Simulation summary

With r2SCAN, we obtain for a dilute Te solute in Cr2AlC MAX phase (P63/mmc) (remark: it replaces Al) a heat of solution at saturation of 2.32 eV and a change of volume of 6.2 Å³ per solute atom.
Calculations on a dilute Mo solute in ZrPtGe (Pnma) with r2SCAN (remark: it replaces Pt) yield a heat of solution at saturation of 0.81 eV and a change of volume of 2.6 Å³ per solute atom.